Calculated properties

Q: What does r2SCAN give for GaBeCuSe3 in Cm?
A: The average static dielectric constant is 10.0, the average polar optical phonon (POP) energy is 38 meV and the ⟨ħω_ph⟩ is 26 meV.